First-principles data

| formula | symmetry | theory | cell volume V (hexagonal axes, 15 atoms) [Å³] |
|---|---|---|---|
| BiInSe3 | R3m | rev-vdW-DF2 | 409.1 |